First-principles data

[r2SCAN] barium calcium copper oxide (Ba4CaCu3O9) (Pm-3n), at 300 K: frequency below which heat is carried in 100 nm grains (50%) = 67 cm-1, frequency below which heat is carried in 100 nm grains (90%) = 282 cm-1
[r2SCAN] PdSe (palladium(II) selenide) (P4_2/m), at 300 K: frequency below which heat is carried in 100 nm grains (50%) = 52 cm-1, frequency below which heat is carried in 100 nm grains (90%) = 129 cm-1
[r2SCAN] scandium indium sulfide (ScIn3S6) (R3), at 300 K: frequency below which heat is carried in 100 nm grains (50%) = 51 cm-1, frequency below which heat is carried in 100 nm grains (90%) = 126 cm-1
[r2SCAN] barium chromium sulfide (Ba3Cr2S6) (R-3c), at 600 K: frequency below which heat is carried in 100 nm grains (50%) = 53 cm-1, frequency below which heat is carried in 100 nm grains (90%) = 201 cm-1
[r2SCAN] NaEr(PO4)F (C2/m), at 300 K: frequency below which heat is carried in 100 nm grains (50%) = 66 cm-1, frequency below which heat is carried in 100 nm grains (90%) = 266 cm-1
[r2SCAN] barium zinc indium oxide (Ba3Zn5In2O11) (F-43m), at 600 K: frequency below which heat is carried in 100 nm grains (50%) = 45 cm-1, frequency below which heat is carried in 100 nm grains (90%) = 116 cm-1
[r2SCAN] zirconium titanium nickel antimonide (Zr2TiNi4Sb4) (I-42m), at 300 K: frequency below which heat is carried in 100 nm grains (50%) = 73 cm-1, frequency below which heat is carried in 100 nm grains (90%) = 164 cm-1
[r2SCAN+U] Na3Li3Cr2F12 (Ia-3d), at 300 K: frequency below which heat is carried in 100 nm grains (50%) = 56 cm-1, frequency below which heat is carried in 100 nm grains (90%) = 447 cm-1
[r2SCAN] BaSiTeO6 (P312), at 300 K: frequency below which heat is carried in 100 nm grains (50%) = 93 cm-1, frequency below which heat is carried in 100 nm grains (90%) = 265 cm-1
[r2SCAN] TaRh2 intermetallic (Pnma), at 600 K: frequency below which heat is carried in 100 nm grains (50%) = 77 cm-1, frequency below which heat is carried in 100 nm grains (90%) = 166 cm-1
[r2SCAN+rVV10] strontium magnesium bismuth antimonide (Sr2MgBiSb) (Cmc2_1), at 300 K: frequency below which heat is carried in 100 nm grains (50%) = 41 cm-1, frequency below which heat is carried in 100 nm grains (90%) = 96 cm-1
[r2SCAN] copper chromium tin sulfide (CuCrSnS4) (Imma), at 600 K: frequency below which heat is carried in 100 nm grains (50%) = 54 cm-1, frequency below which heat is carried in 100 nm grains (90%) = 143 cm-1
[r2SCAN] zircon-type ytterbium arsenate, at 600 K: frequency below which heat is carried in 100 nm grains (50%) = 74 cm-1, frequency below which heat is carried in 100 nm grains (90%) = 257 cm-1
[r2SCAN+rVV10] Sb4Te3 (R-3m), at 300 K: frequency below which heat is carried in 100 nm grains (50%) = 47 cm-1, frequency below which heat is carried in 100 nm grains (90%) = 115 cm-1
[r2SCAN] Ca2VO4Cl (Pbcm), at 600 K: frequency below which heat is carried in 100 nm grains (50%) = 79 cm-1, frequency below which heat is carried in 100 nm grains (90%) = 423 cm-1
[r2SCAN] Bi2Cu5B4O14 (P-1), at 300 K: frequency below which heat is carried in 100 nm grains (50%) = 55 cm-1
[r2SCAN] MgZrN2 (Pnma), at 600 K: frequency below which heat is carried in 100 nm grains (50%) = 105 cm-1, frequency below which heat is carried in 100 nm grains (90%) = 280 cm-1
[r2SCAN] cadmium beryllium oxide (CdBeO2) (I-42d), at 300 K: frequency below which heat is carried in 100 nm grains (50%) = 90 cm-1, frequency below which heat is carried in 100 nm grains (90%) = 435 cm-1
[r2SCAN] Ca6GaN5 (P63/mcm), at 300 K: frequency below which heat is carried in 100 nm grains (50%) = 94 cm-1, frequency below which heat is carried in 100 nm grains (90%) = 231 cm-1
[r2SCAN+rVV10] Ba2GeTe2S2 (P2_1/m), at 300 K: frequency below which heat is carried in 100 nm grains (50%) = 35 cm-1, frequency below which heat is carried in 100 nm grains (90%) = 81 cm-1
[r2SCAN] Ga4SiO8 (C2/m), at 300 K: frequency below which heat is carried in 100 nm grains (50%) = 121 cm-1, frequency below which heat is carried in 100 nm grains (90%) = 267 cm-1
[r2SCAN] copper manganese zirconium sulfide (CuMnZrS4) (Imma), at 300 K: frequency below which heat is carried in 100 nm grains (50%) = 51 cm-1, frequency below which heat is carried in 100 nm grains (90%) = 143 cm-1
[r2SCAN] Li3Y(BO3)2 (P2_1/c), at 300 K: frequency below which heat is carried in 100 nm grains (50%) = 74 cm-1, frequency below which heat is carried in 100 nm grains (90%) = 190 cm-1
[r2SCAN] SrMn2P2 (I4/mmm), at 600 K: frequency below which heat is carried in 100 nm grains (50%) = 77 cm-1, frequency below which heat is carried in 100 nm grains (90%) = 172 cm-1
[r2SCAN+rVV10] YO(NO3) (Pcca), at 300 K: frequency below which heat is carried in 100 nm grains (50%) = 109 cm-1, frequency below which heat is carried in 100 nm grains (90%) = 477 cm-1
[r2SCAN] SrScO(BO3) (Pnma), at 300 K: frequency below which heat is carried in 100 nm grains (50%) = 90 cm-1, frequency below which heat is carried in 100 nm grains (90%) = 223 cm-1
[r2SCAN] copper niobium oxide (CuNbO3) (P2_1/c), at 300 K: frequency below which heat is carried in 100 nm grains (50%) = 126 cm-1, frequency below which heat is carried in 100 nm grains (90%) = 285 cm-1
[r2SCAN+rVV10] MgSnAsP (Cc), at 600 K: frequency below which heat is carried in 100 nm grains (50%) = 51 cm-1, frequency below which heat is carried in 100 nm grains (90%) = 140 cm-1
[r2SCAN+rVV10] HfGeS4 (Cmc2_1), at 300 K: frequency below which heat is carried in 100 nm grains (50%) = 71 cm-1, frequency below which heat is carried in 100 nm grains (90%) = 165 cm-1
[r2SCAN] monazite praseodymium phosphate, at 300 K: frequency below which heat is carried in 100 nm grains (50%) = 70 cm-1, frequency below which heat is carried in 100 nm grains (90%) = 225 cm-1
[r2SCAN+rVV10] Y2Te3 (C2/m), at 300 K: frequency below which heat is carried in 100 nm grains (50%) = 44 cm-1, frequency below which heat is carried in 100 nm grains (90%) = 123 cm-1
[r2SCAN] cadmium beryllium sulfide (CdBeS2) (I-42d), at 600 K: frequency below which heat is carried in 100 nm grains (50%) = 52 cm-1, frequency below which heat is carried in 100 nm grains (90%) = 214 cm-1